First-principles data

formula	space group	case	theory	remark	result
α-tantalum hemicarbide	-	sheared by +1.2% between the [11-20] and [1-100] axes	r2SCAN	doubtful	mean Fermi velocity 4.537 10⁵ m/s
ordered Ga0.5Al1.5O3	R-3	hole carriers	r2SCAN + SOC	-	Seebeck coefficient at 600 K (doping 1e+18 per cm³) 837 μV/K; Seebeck coefficient at 600 K (doping 1e+19 per cm³) 638 μV/K; Seebeck coefficient at 600 K (doping 1e+20 per cm³) 440 μV/K; Seebeck coefficient at 600 K (doping 1e+21 per cm³) 243 μV/K
C6H4Cl2CuN2	P2_1/c	-	HSE06	-	calculated band gap 3.10 eV
YGe3	Cmcm	-	r2SCAN+SOC	-	volume 20.7 Å³/atom
RbLi2CuSe2	I4/mmm	-	HSE06	-	calculated least direct gap 3.75 eV; calculated band gap with spin-orbit coupling 3.15 eV; calculated least direct gap with spin-orbit coupling 3.63 eV
Sr5PbTe6	P-31m	-	r2SCAN	-	bulk modulus 36 GPa
Fe5C2	C2/c	-	r2SCAN + SOC	-	spin magnetisation 2.01 T
Ca3LaSn2	Pmc2_1	-	r2SCAN	-	sizes of spin moments (with spin-orbit coupling, La) 0.21 μB; net spin moment (with spin-orbit coupling) 0.95 μB per formula unit
Hg4ZnSTe4	Cm	-	MACE-MPA-0 (machine-learned potential)	-	elastic Debye temperature 149.7 K
La2Ir2Cu	Immm	-	r2SCAN	-	states at Fermi level with spin-orbit coupling 0.59 per eV per atom; cohesive energy with spin-orbit coupling 5.48 eV/atom
Ti2AgC	R-3m	-	r2SCAN	-	bulk modulus 132 GPa
IrAsS	Pmn2_1	-	HSE06	-	calculated least direct gap 2.31 eV; calculated band gap with spin-orbit coupling 1.62 eV; calculated least direct gap with spin-orbit coupling 2.19 eV
La2SnI2	P-3m1	ultrathin sheet, 1-layer	PET-OMat-S+D3(BJ) (machine-learned potential)	-	cleavage energy 0.23 J/m2
RbBaBiO4	I4mm	-	r2SCAN	-	hole mass (in the ab plane) 5.2 m_e; hole mass (along c) 3.8 m_e
AuNbS3	P2_1/m	-	r2SCAN+rVV10 shifted to the HSE06 gap	-	calculated onset above band gap 0.18 eV; direct absorption at 589 nm 27 per μm; efficiency of an ideal solar cell 0.5 μm thick by direct absorption 14.8 %
Rb4ZnSb2	R-3m	-	PET-MAD-S 1.6 (machine-learned potential)	-	lowest optical phonon at the zone centre (negative if imaginary) 27.63 cm⁻¹
Cs2Bi2O5	P1	nitrogen dopant on an oxygen site (site 5 of 5), doped with 5% nitrogen	PBEsol	-	largest spin moment on one atom 0.272 μB
Ca9Sn3N2(10-10) surface	P-3m1	terminated by 2 Ca over SnN	r2SCAN	-	work function 3.02 eV
trigonal magnesium iodide (0001)/rhombohedral RbSmS2(0001) heterojunction	-	-	r2SCAN+rVV10 with HSE06 band edges	4f levels left out	valence offset (film less substrate) -3.82 eV; conduction offset (film less substrate) -2.77 eV
Sb2S3	C2/m	Mg on Sb's site, site 4i at 0.13 0 0.49	HSE06	-	transition level above valence band (+1/-1) 0.22 eV; transition level below conduction band (+1/-1) 1.39 eV
FeCo4Zn	Cmmm	-	r2SCAN	-	permittivity at 633 nm (ε1) -6.3; permittivity at 633 nm (ε2) 20
Mg4In5Sn	P4/mmm	-	r2SCAN	-	plasma frequency 7.56 eV; rms Fermi velocity 11.0 ×10⁵ m/s; resistivity times mean free path 10.4 ×10⁻¹⁶ Ω m²; lowest plasma frequency 6.75 eV; highest plasma frequency 7.94 eV; resistivity times mean free path along best axis 9.84 ×10⁻¹⁶ Ω m²
RbMgTlF4	I4mm	-2.4% biaxial strain in the (001) plane	HSE06	-	calculated band gap 5.16 eV
KBaPdH3	P6_3/mmc	-	r2SCAN	-	energy above hull 50 meV/atom; cohesive energy 2.78 eV/atom; density 4.27 g/cm³
CsSi8H	P2_1/m	-	HSEsol	-	calculated band gap 0.80 eV
ordered Cd0.5Zn0.5Se	Pnma	-	r2SCAN+rVV10	-	mean Bader charge (Cd) 0.85 e; mean Bader charge (Zn) 0.83 e; mean Bader charge (Se) -0.84 e
V4Re3	R-3m	-	MACE-MPA-0 (machine-learned potential)	-	volume 14.1 Å³/atom
Co2Al5	P6_3/mmc	-	r2SCAN	-	mean interband ε2 from 800 to 2500 nm 35
elpasolite Cs2LiLuCl6	-	-	GW (G0W0 from r2SCAN)	-	calculated least direct gap 8.53 eV; quasiparticle weight at valence top 0.80; quasiparticle weight at conduction bottom 0.84; calculated band gap with spin-orbit coupling 8.45 eV; calculated least direct gap with spin-orbit coupling 8.45 eV
Ca5Sn2P6	Pbam	-	r2SCAN	-	mean phonon frequency (Ca) 163 cm-1; mean phonon frequency (Sn) 137 cm-1; mean phonon frequency (P) 231 cm-1
Ti4AlC3	P6_3/mmc	-	r2SCAN, with independent particles	-	film's extinction coefficient k at 365 nm 2.53; film's refractive index n at 365 nm 2.74
Sr6La2Al5Ta3O24	R-3m	-	r2SCAN + SOC	-	valence spin splitting 0.00 meV; valence spin splitting coefficient α 0.00 eV Å; conduction spin splitting 0.00 meV; conduction spin splitting coefficient α 0.00 eV Å